First-principles data

Calculations on TaRh2Pt3 (space group Fddd) with DFT (r2SCAN) yield a lightness (L*) of 82, an a* value of 2, a b* (CIELAB color) of 3 and a C*ab of 3. With DFT (r2SCAN), we obtain for Ca2IrSi2 (space group C2/m) a lightness (L*) of 72, an a* value of 0.00, a b* (CIELAB color) of -1 and a C*ab of 1. With DFT (r2SCAN), we obtain for Pd2CuZn5 (space group I4/mmm) a lightness (L*) of 90, an a* value of -2, a b* (CIELAB color) of 16 and a C*ab of 17. Calculations on La4PdPTe2 (space group P2/m) with r2SCAN+rVV10 yield a lightness (L*) of 63, an a* value of -6, a b* (CIELAB color) of 3 and a C*ab of 7. Calculations on Zr3Ir2AuAl3 (space group P-62m) with DFT (r2SCAN) yield a lightness (L*) of 80, an a* value of -4, a b* (CIELAB color) of 5 and a C*ab of 6. With DFT (r2SCAN), we obtain for HfPt2Zn3 (space group P6/mmm) a lightness (L*) of 76, an a* value of 6, a b* (CIELAB color) of 1 and a C*ab of 6. With DFT (r2SCAN), we obtain for SrRhSb (space group Pnma) a lightness (L*) of 63, an a* value of 6, a b* (CIELAB color) of 1 and a C*ab of 6. With r2SCAN+rVV10, we obtain for InGe6Se8 (space group R-3) a lightness (L*) of 68, an a* value of -1, a b* (CIELAB color) of 0.00 and a C*ab of 1.